First-principles data

| crystal | symmetry | theory | remark | result |
|---|---|---|---|---|
| thallium pentaphosphide | Pmc2₁, #26 | HSE06 with spin–orbit coupling | - | undoped conductivity σ divided by scattering time τ at 900 K 0.00027 ×10¹⁸ per Ω m s |
| MgSb₄Te₇ | P3̄m1, #164 | r2SCAN with spin–orbit coupling | The undoped crystal's own electrons and holes change the coefficient by 10 μV/K or more up to 10¹⁸ per cm³ at 300 K, up to 10¹⁹ at 600 K and up to 10²⁰ at 900 K, and the second set's often at heavier doping and lower temperature too. Those values, of which some even have their sign reversed, hang on the gap, and on giving electrons and holes the same relaxation time. r2SCAN can close a real gap. HSE06 gives these bands a gap of 0.12 eV | ratio of a-axis electrical conductivity to relaxation time at 300 K without doping 0.44 ×10¹⁸ per Ω m s; ratio of a-axis electrical conductivity to relaxation time at 600 K without doping 1.3 ×10¹⁸ per Ω m s; ratio of a-axis electrical conductivity to relaxation time at 900 K without doping 2.5 ×10¹⁸ per Ω m s |
| indium monoselenide | I4/mmm, #139 | r2SCAN with spin–orbit coupling | The undoped crystal's own electrons and holes change the coefficient by 10 μV/K or more up to 10²⁰ per cm³ at 300 K, up to 10²⁰ at 600 K and up to 10²⁰ at 900 K, and the second set's often at heavier doping and lower temperature too. Those values, of which some even have their sign reversed, hang on the overlap, and on giving electrons and holes the same relaxation time. r2SCAN can close a real gap. HSE06 gives these bands a gap of 0.13 eV | undoped conductivity σ divided by scattering time τ at 300 K 8.7 ×10¹⁸ per Ω m s; undoped conductivity σ divided by scattering time τ at 600 K 14 ×10¹⁸ per Ω m s; undoped conductivity σ divided by scattering time τ at 900 K 22 ×10¹⁸ per Ω m s |
| AgIn₅Se₈ | P4̄2m, #111 | r2SCAN with spin–orbit coupling | The undoped crystal's own electrons and holes change the coefficient by 10 μV/K or more up to 10¹⁸ per cm³ at 600 K and up to 10¹⁹ at 900 K, and the second set's often at heavier doping and lower temperature too. Those values, of which some even have their sign reversed, hang on the gap, and on giving electrons and holes the same relaxation time. r2SCAN usually makes a gap too narrow. HSE06 gives these bands a gap of 1.18 eV | ratio of a-axis electrical conductivity to relaxation time at 600 K without doping 0.016 ×10¹⁸ per Ω m s; ratio of a-axis electrical conductivity to relaxation time at 900 K without doping 0.22 ×10¹⁸ per Ω m s; intrinsic σ/τ along c at 600 K 0.012 ×10¹⁸ per Ω m s; intrinsic σ/τ along c at 900 K 0.17 ×10¹⁸ per Ω m s |
| Bi₃InSe₆ | R3m, #160 | HSE06 with spin–orbit coupling | - | ratio of a-axis electrical conductivity to relaxation time at 300 K without doping 0.0031 ×10¹⁸ per Ω m s; ratio of a-axis electrical conductivity to relaxation time at 600 K without doping 0.15 ×10¹⁸ per Ω m s; ratio of a-axis electrical conductivity to relaxation time at 900 K without doping 0.74 ×10¹⁸ per Ω m s |
| ordered Na₀.₅Li₁.₅Si₃ | Pnma, #62 | r2SCAN with spin–orbit coupling | The undoped crystal's own electrons and holes change the coefficient by 10 μV/K or more up to 10¹⁸ per cm³ at 300 K, up to 10¹⁹ at 600 K and up to 10²⁰ at 900 K, and the second set's often at heavier doping and lower temperature too. Those values hang on the gap, and on giving electrons and holes the same relaxation time. r2SCAN usually makes a gap too narrow. HSE06 gives these bands a gap of 0.47 eV | ratio of a-axis electrical conductivity to relaxation time at 300 K without doping 0.020 ×10¹⁸ per Ω m s; ratio of a-axis electrical conductivity to relaxation time at 600 K without doping 0.59 ×10¹⁸ per Ω m s; ratio of a-axis electrical conductivity to relaxation time at 900 K without doping 2.1 ×10¹⁸ per Ω m s; undoped electrical conductivity over relaxation time along the b axis at 300 K 0.012 ×10¹⁸ per Ω m s; undoped electrical conductivity over relaxation time along the b axis at 600 K 0.44 ×10¹⁸ per Ω m s; undoped electrical conductivity over relaxation time along the b axis at 900 K 1.9 ×10¹⁸ per Ω m s |
| orthorhombic tungsten telluride | - | r2SCAN with spin–orbit coupling | The undoped crystal's own electrons and holes change the coefficient by 10 μV/K or more up to 10²⁰ per cm³ at 300 K, up to 10²¹ at 600 K and up to 10²¹ at 900 K, and the second set's often at heavier doping and lower temperature too. Those values, of which some even have their sign reversed, hang on the overlap, and on giving electrons and holes the same relaxation time. r2SCAN can close a real gap. HSE06 gives these bands no gap | ratio of a-axis electrical conductivity to relaxation time at 300 K without doping 13 ×10¹⁸ per Ω m s; ratio of a-axis electrical conductivity to relaxation time at 600 K without doping 21 ×10¹⁸ per Ω m s; ratio of a-axis electrical conductivity to relaxation time at 900 K without doping 32 ×10¹⁸ per Ω m s; undoped electrical conductivity over relaxation time along the b axis at 300 K 8.5 ×10¹⁸ per Ω m s; undoped electrical conductivity over relaxation time along the b axis at 600 K 15 ×10¹⁸ per Ω m s; undoped electrical conductivity over relaxation time along the b axis at 900 K 22 ×10¹⁸ per Ω m s |
| AgCuInGaTe₄ | I4̄, #82 | r2SCAN with spin–orbit coupling | The undoped crystal's own electrons and holes change the coefficient by 10 μV/K or more up to 10¹⁸ per cm³ at 600 K and up to 10¹⁹ at 900 K, and the second set's often at heavier doping and lower temperature too. Those values, of which some even have their sign reversed, hang on the gap, and on giving electrons and holes the same relaxation time. r2SCAN usually makes a gap too narrow. HSE06 gives these bands a gap of 0.90 eV | ratio of a-axis electrical conductivity to relaxation time at 300 K without doping 0.00021 ×10¹⁸ per Ω m s; ratio of a-axis electrical conductivity to relaxation time at 600 K without doping 0.039 ×10¹⁸ per Ω m s; ratio of a-axis electrical conductivity to relaxation time at 900 K without doping 0.27 ×10¹⁸ per Ω m s; intrinsic σ/τ along c at 300 K 0.00022 ×10¹⁸ per Ω m s; intrinsic σ/τ along c at 600 K 0.039 ×10¹⁸ per Ω m s; intrinsic σ/τ along c at 900 K 0.26 ×10¹⁸ per Ω m s |
| arsenopyrite-type cobalt diantimonide | - | HSE06 with spin–orbit coupling | - | intrinsic electrical conductivity in the most conductive direction divided by the relaxation time at 300 K 57 ×10¹⁸ per Ω m s; intrinsic electrical conductivity in the most conductive direction divided by the relaxation time at 600 K 66 ×10¹⁸ per Ω m s; intrinsic electrical conductivity in the most conductive direction divided by the relaxation time at 900 K 77 ×10¹⁸ per Ω m s; second-largest principal value of intrinsic σ/τ at 300 K 28 ×10¹⁸ per Ω m s; second-largest principal value of intrinsic σ/τ at 600 K 37 ×10¹⁸ per Ω m s; second-largest principal value of intrinsic σ/τ at 900 K 48 ×10¹⁸ per Ω m s |
| thallium bismuth telluride | R3̄m, #166 | HSE06 with spin–orbit coupling | - | undoped conductivity σ divided by scattering time τ at 300 K 0.53 ×10¹⁸ per Ω m s; undoped conductivity σ divided by scattering time τ at 600 K 2.8 ×10¹⁸ per Ω m s; undoped conductivity σ divided by scattering time τ at 900 K 6.8 ×10¹⁸ per Ω m s |
| CdSiAsP | Cc, #9 | r2SCAN with spin–orbit coupling | - | intrinsic electrical conductivity in the most conductive direction divided by the relaxation time at 900 K 0.00072 ×10¹⁸ per Ω m s; second-largest principal value of intrinsic σ/τ at 900 K 0.00066 ×10¹⁸ per Ω m s; intrinsic conductivity per relaxation time σ/τ at 900 K along the least conductive axis 0.00052 ×10¹⁸ per Ω m s |
| BiRhO3 | Pnma | HSE06 with spin–orbit coupling | - | undoped conductivity σ divided by scattering time τ at 900 K 0.00064 ×10¹⁸ per Ω m s |
| Rh2WO6 | P42/mnm | HSE06 with spin–orbit coupling | - | undoped conductivity σ divided by scattering time τ at 900 K 0.0073 ×10¹⁸ per Ω m s |
| ScSbSe₃ | R3m, #160 | HSE06 with spin–orbit coupling | - | undoped conductivity σ divided by scattering time τ at 600 K 0.00029 ×10¹⁸ per Ω m s; undoped conductivity σ divided by scattering time τ at 900 K 0.012 ×10¹⁸ per Ω m s |
| ScRhSi₂ | Pnma, #62 | HSE06 with spin–orbit coupling | - | ratio of a-axis electrical conductivity to relaxation time at 300 K without doping 100 ×10¹⁸ per Ω m s; ratio of a-axis electrical conductivity to relaxation time at 600 K without doping 100 ×10¹⁸ per Ω m s; ratio of a-axis electrical conductivity to relaxation time at 900 K without doping 97 ×10¹⁸ per Ω m s; undoped electrical conductivity over relaxation time along the b axis at 300 K 250 ×10¹⁸ per Ω m s; undoped electrical conductivity over relaxation time along the b axis at 600 K 250 ×10¹⁸ per Ω m s; undoped electrical conductivity over relaxation time along the b axis at 900 K 250 ×10¹⁸ per Ω m s |
| Ga₄SnSb₂Te | I4̄2m, #121 | HSE06 with spin–orbit coupling | - | undoped conductivity σ divided by scattering time τ at 600 K 0.0056 ×10¹⁸ per Ω m s; undoped conductivity σ divided by scattering time τ at 900 K 0.094 ×10¹⁸ per Ω m s |
| BeSnAsP | I2₁2₁2₁, #24 | HSE06 with spin–orbit coupling | - | undoped conductivity σ divided by scattering time τ at 900 K 0.0017 ×10¹⁸ per Ω m s |
| Ba₂Sr₂P₂O | I4/mmm, #139 | HSE06 with spin–orbit coupling | - | undoped conductivity σ divided by scattering time τ at 600 K 3.2e-05 ×10¹⁸ per Ω m s; undoped conductivity σ divided by scattering time τ at 900 K 0.0030 ×10¹⁸ per Ω m s |
| SrNi₂S₄ | P2₁/m, #11 | r2SCAN with spin–orbit coupling | The undoped crystal's own electrons and holes change the coefficient by 10 μV/K or more up to 10¹⁹ per cm³ at 600 K and up to 10²⁰ at 900 K, and the second set's often at heavier doping and lower temperature too. Those values, of which some even have their sign reversed, hang on the gap, and on giving electrons and holes the same relaxation time. r2SCAN usually makes a gap too narrow | intrinsic electrical conductivity in the most conductive direction divided by the relaxation time at 600 K 0.025 ×10¹⁸ per Ω m s; intrinsic electrical conductivity in the most conductive direction divided by the relaxation time at 900 K 0.40 ×10¹⁸ per Ω m s; second-largest principal value of intrinsic σ/τ at 600 K 0.011 ×10¹⁸ per Ω m s; second-largest principal value of intrinsic σ/τ at 900 K 0.18 ×10¹⁸ per Ω m s; intrinsic conductivity per relaxation time σ/τ at 600 K along the least conductive axis 0.011 ×10¹⁸ per Ω m s; intrinsic conductivity per relaxation time σ/τ at 900 K along the least conductive axis 0.17 ×10¹⁸ per Ω m s |
| YIrSi₃ | I4mm, #107 | r2SCAN with spin–orbit coupling | The undoped crystal's own electrons and holes change the coefficient by 10 μV/K or more up to 10²¹ per cm³ at 300 K, up to 10²¹ at 600 K and up to 10²¹ at 900 K, and the second set's often at heavier doping and lower temperature too. Those values hang on the overlap, and on giving electrons and holes the same relaxation time. HSE06 gives these bands no gap | undoped conductivity σ divided by scattering time τ at 300 K 340 ×10¹⁸ per Ω m s; undoped conductivity σ divided by scattering time τ at 600 K 340 ×10¹⁸ per Ω m s; undoped conductivity σ divided by scattering time τ at 900 K 340 ×10¹⁸ per Ω m s |
| YBiO₄ | P2/c, #13 | r2SCAN with spin–orbit coupling | The undoped crystal's own electrons and holes change the coefficient by 10 μV/K or more up to 10¹⁸ per cm³ at 900 K, and the second set's often at heavier doping and lower temperature too. Those values hang on the gap, and on giving electrons and holes the same relaxation time. r2SCAN usually makes a gap too narrow. HSE06 gives these bands a gap of 2.20 eV | undoped conductivity σ divided by scattering time τ at 900 K 0.0060 ×10¹⁸ per Ω m s |
| stannite-type CZGSe | - | r2SCAN with spin–orbit coupling | The undoped crystal's own electrons and holes change the coefficient by 10 μV/K or more up to 10¹⁹ per cm³ at 300 K, up to 10²⁰ at 600 K and up to 10²⁰ at 900 K, and the second set's often at heavier doping and lower temperature too. Those values, of which some even have their sign reversed, hang on the gap, and on giving electrons and holes the same relaxation time. r2SCAN usually makes a gap too narrow. HSE06 gives these bands a gap of 0.73 eV | undoped conductivity σ divided by scattering time τ at 300 K 0.23 ×10¹⁸ per Ω m s; undoped conductivity σ divided by scattering time τ at 600 K 1.1 ×10¹⁸ per Ω m s; undoped conductivity σ divided by scattering time τ at 900 K 2.8 ×10¹⁸ per Ω m s |
| BaIr₂B₂ | I4/mmm, #139 | r2SCAN with spin–orbit coupling | The undoped crystal's own electrons and holes change the coefficient by 10 μV/K or more up to 10²¹ per cm³ at 300 K, up to 10²¹ at 600 K and up to 10²¹ at 900 K, and the second set's often at heavier doping and lower temperature too. Those values hang on the overlap, and on giving electrons and holes the same relaxation time. r2SCAN can close a real gap. HSE06 gives these bands no gap | ratio of a-axis electrical conductivity to relaxation time at 300 K without doping 240 ×10¹⁸ per Ω m s; ratio of a-axis electrical conductivity to relaxation time at 600 K without doping 230 ×10¹⁸ per Ω m s; ratio of a-axis electrical conductivity to relaxation time at 900 K without doping 240 ×10¹⁸ per Ω m s; intrinsic σ/τ along c at 300 K 130 ×10¹⁸ per Ω m s; intrinsic σ/τ along c at 600 K 130 ×10¹⁸ per Ω m s; intrinsic σ/τ along c at 900 K 130 ×10¹⁸ per Ω m s |
| In₂Te₂Se | I4₁md, #109 | r2SCAN with spin–orbit coupling | - | ratio of a-axis electrical conductivity to relaxation time at 900 K without doping 0.0015 ×10¹⁸ per Ω m s; intrinsic σ/τ along c at 900 K 0.00057 ×10¹⁸ per Ω m s |
| Mg₃Cu₂Zn₂P₄ | P3̄m1, #164 | HSE06 with spin–orbit coupling | - | ratio of a-axis electrical conductivity to relaxation time at 300 K without doping 0.36 ×10¹⁸ per Ω m s; ratio of a-axis electrical conductivity to relaxation time at 600 K without doping 3.1 ×10¹⁸ per Ω m s; ratio of a-axis electrical conductivity to relaxation time at 900 K without doping 7.5 ×10¹⁸ per Ω m s; intrinsic σ/τ along c at 300 K 0.13 ×10¹⁸ per Ω m s; intrinsic σ/τ along c at 600 K 1.2 ×10¹⁸ per Ω m s; intrinsic σ/τ along c at 900 K 3.2 ×10¹⁸ per Ω m s |
| Rb₇Au₅O₂ | Immm, #71 | r2SCAN with spin–orbit coupling | The undoped crystal's own electrons and holes change the coefficient by 10 μV/K or more up to 10¹⁸ per cm³ at 600 K and up to 10²⁰ at 900 K, and the second set's often at heavier doping and lower temperature too. Those values, of which some even have their sign reversed, hang on the gap, and on giving electrons and holes the same relaxation time. r2SCAN usually makes a gap too narrow | undoped conductivity σ divided by scattering time τ at 600 K 0.0093 ×10¹⁸ per Ω m s; undoped conductivity σ divided by scattering time τ at 900 K 0.15 ×10¹⁸ per Ω m s |
| Cu₂InGaS₄ | I4̄2m, #121 | r2SCAN with spin–orbit coupling | The undoped crystal's own electrons and holes change the coefficient by 10 μV/K or more up to 10¹⁸ per cm³ at 600 K and up to 10¹⁹ at 900 K, and the second set's often at heavier doping and lower temperature too. Those values, of which some even have their sign reversed, hang on the gap, and on giving electrons and holes the same relaxation time. r2SCAN usually makes a gap too narrow. HSE06 gives these bands a gap of 1.42 eV | undoped conductivity σ divided by scattering time τ at 300 K 2.4e-05 ×10¹⁸ per Ω m s; undoped conductivity σ divided by scattering time τ at 600 K 0.019 ×10¹⁸ per Ω m s; undoped conductivity σ divided by scattering time τ at 900 K 0.23 ×10¹⁸ per Ω m s |
| Ca₃SnF₂ | Cmcm, #63 | r2SCAN with spin–orbit coupling | The undoped crystal's own electrons and holes change the coefficient by 10 μV/K or more up to 10¹⁸ per cm³ at 900 K, and the second set's often at heavier doping and lower temperature too. Those values hang on the gap, and on giving electrons and holes the same relaxation time. r2SCAN usually makes a gap too narrow. HSE06 gives these bands a gap of 1.39 eV | ratio of a-axis electrical conductivity to relaxation time at 600 K without doping 7.9e-05 ×10¹⁸ per Ω m s; ratio of a-axis electrical conductivity to relaxation time at 900 K without doping 0.0074 ×10¹⁸ per Ω m s; undoped electrical conductivity over relaxation time along the b axis at 600 K 8.6e-06 ×10¹⁸ per Ω m s; undoped electrical conductivity over relaxation time along the b axis at 900 K 0.00099 ×10¹⁸ per Ω m s; intrinsic σ/τ along c at 600 K 0.00018 ×10¹⁸ per Ω m s; intrinsic σ/τ along c at 900 K 0.016 ×10¹⁸ per Ω m s |
| AgGaSnTe₄ | I4̄, #82 | HSE06 with spin–orbit coupling | - | undoped conductivity σ divided by scattering time τ at 600 K 0.00021 ×10¹⁸ per Ω m s; undoped conductivity σ divided by scattering time τ at 900 K 0.0095 ×10¹⁸ per Ω m s |
| Ca3P4 | Fdd2 | r2SCAN with spin–orbit coupling | The undoped crystal's own electrons and holes change the coefficient by 10 μV/K or more up to 10¹⁹ per cm³ at 900 K, and the second set's often at heavier doping and lower temperature too. Those values hang on the gap, and on giving electrons and holes the same relaxation time. r2SCAN usually makes a gap too narrow. HSE06 gives these bands a gap of 1.47 eV | undoped conductivity σ divided by scattering time τ at 600 K 0.00045 ×10¹⁸ per Ω m s; undoped conductivity σ divided by scattering time τ at 900 K 0.024 ×10¹⁸ per Ω m s |
| Ba₂Ca₂P₂S | I4/mmm, #139 | r2SCAN with spin–orbit coupling | The undoped crystal's own electrons and holes change the coefficient by 10 μV/K or more up to 10¹⁹ per cm³ at 900 K, and the second set's often at heavier doping and lower temperature too. Those values hang on the gap, and on giving electrons and holes the same relaxation time. r2SCAN usually makes a gap too narrow. HSE06 gives these bands a gap of 1.13 eV | undoped conductivity σ divided by scattering time τ at 600 K 0.0034 ×10¹⁸ per Ω m s; undoped conductivity σ divided by scattering time τ at 900 K 0.074 ×10¹⁸ per Ω m s |
| Ag₂HgGeTe₂S₂ | Fmm2, #42 | r2SCAN with spin–orbit coupling | The undoped crystal's own electrons and holes change the coefficient by 10 μV/K or more up to 10¹⁹ per cm³ at 300 K, up to 10²⁰ at 600 K and up to 10²⁰ at 900 K, and the second set's often at heavier doping and lower temperature too. Those values, of which some even have their sign reversed, hang on the overlap, and on giving electrons and holes the same relaxation time. r2SCAN can close a real gap. HSE06 gives these bands a gap of 0.43 eV | ratio of a-axis electrical conductivity to relaxation time at 300 K without doping 0.91 ×10¹⁸ per Ω m s; ratio of a-axis electrical conductivity to relaxation time at 600 K without doping 2.9 ×10¹⁸ per Ω m s; ratio of a-axis electrical conductivity to relaxation time at 900 K without doping 6.7 ×10¹⁸ per Ω m s; undoped electrical conductivity over relaxation time along the b axis at 300 K 0.84 ×10¹⁸ per Ω m s; undoped electrical conductivity over relaxation time along the b axis at 600 K 2.4 ×10¹⁸ per Ω m s; undoped electrical conductivity over relaxation time along the b axis at 900 K 4.9 ×10¹⁸ per Ω m s |